1. Y2ScIn3 (space group P-3m1): PBE density 6.18 g/cm³, cohesive energy 3.70 eV/atom, states at Fermi level 0.58 per eV per atom
2. TlPb2Te4 (space group P-3m1): r²SCAN+rVV10 density 7.86 g/cm³, energy above competing phases 42 meV/atom, cohesive energy 2.97 eV/atom, states at Fermi level 0.04 per eV per atom
3. RbCuHgF6 (space group Cccm): r2SCAN density 5.31 g/cm³, energy above competing phases 51 meV/atom, cohesive energy 3.12 eV/atom
4. Mn2Fe5As4 (space group P4mm): r2SCAN density 6.81 g/cm³, energy above competing phases 30 meV/atom, cohesive energy 3.93 eV/atom, states at Fermi level 0.52 per eV per atom
5. Ag2AuTl2In4 (space group I4/mmm): r2SCAN density 9.45 g/cm³, energy above competing phases 53 meV/atom, cohesive energy 2.63 eV/atom, states at Fermi level 0.37 per eV per atom
6. ordered CuIn0.5Ga0.5S2 (space group I-42m): r2SCAN density 4.61 g/cm³, energy above competing phases 3 meV/atom, cohesive energy 3.77 eV/atom
7. RbMnP (space group P4/nmm): r²SCAN+rVV10 density 3.95 g/cm³, cohesive energy 3.27 eV/atom
8. Rh2Te (space group I4/mmm): PBE density 9.97 g/cm³, cohesive energy 4.79 eV/atom, states at Fermi level 0.49 per eV per atom
9. ScCoSi2 (space group P63/mmc): r2SCAN density 4.69 g/cm³, energy above competing phases -15 meV/atom, cohesive energy 5.25 eV/atom, states at Fermi level 0.10 per eV per atom
10. Tl2In4O7 (space group P-3): r²SCAN+rVV10 density 7.97 g/cm³, energy above competing phases 79 meV/atom, cohesive energy 4.26 eV/atom
11. TlLuW2O8 (space group P-3m1): r²SCAN+rVV10 density 6.50 g/cm³, energy above competing phases 100 meV/atom, cohesive energy 6.39 eV/atom
12. GdF3 (space group P63/m): r2SCAN density 6.30 g/cm³, energy above competing phases 21 meV/atom, cohesive energy 6.06 eV/atom [measured: GdF3 (Pnma): density 7.05 g/cm³]
13. NiCuBe3Zn (space group R3m): r2SCAN density 6.14 g/cm³, energy above competing phases 93 meV/atom, cohesive energy 3.72 eV/atom, states at Fermi level 0.32 per eV per atom
14. BaCuS2 (space group P4/nmm): r²SCAN+rVV10 density 4.93 g/cm³, energy above competing phases -20 meV/atom, cohesive energy 4.52 eV/atom, states at Fermi level 0.41 per eV per atom
15. KMnO2 (space group Cmc21): r²SCAN+U+rVV10 density 4.06 g/cm³
16. NiCuAl2 (space group P4/mmm): PBEsol density 5.970 g/cm³, mean distance to the nearest neighbour 2.497 Å, lattice constant a 2.889 Å, lattice constant c 5.873 Å, mean distance from the Ni site to its 14 nearest neighbours 2.661 Å
17. K3Bi2Br9 (space group P321): r²SCAN+rVV10 density 3.99 g/cm³, energy above competing phases 57 meV/atom, cohesive energy 2.81 eV/atom
18. BaSr5O6 (space group P4/mmm): r2SCAN density 5.18 g/cm³, energy above competing phases 23 meV/atom, cohesive energy 5.25 eV/atom
19. K3MoOHS4 (space group Pmn21): r²SCAN+rVV10 density 2.47 g/cm³, energy above competing phases -15 meV/atom, cohesive energy 3.90 eV/atom
20. Re3N (space group P-6m2): r2SCAN density 19.46 g/cm³, cohesive energy 6.96 eV/atom, states at Fermi level 0.418 per eV per atom
21. TiVO4 (space group P2/c): r²SCAN+U density 4.49 g/cm³, energy above competing phases 25 meV/atom
22. KCoH3 (space group Pm-3m): r2SCAN density 3.51 g/cm³, energy above competing phases 221 meV/atom, cohesive energy 2.53 eV/atom
23. NbCo2Zn (space group Fm-3m): r2SCAN density 8.82 g/cm³, energy above competing phases -63 meV/atom, cohesive energy 4.52 eV/atom, states at Fermi level 0.30 per eV per atom
24. GdMgPd (space group P-62m): PBE density 7.12 g/cm³, energy above competing phases -23 meV/atom, cohesive energy 3.64 eV/atom, states at Fermi level 1.00 per eV per atom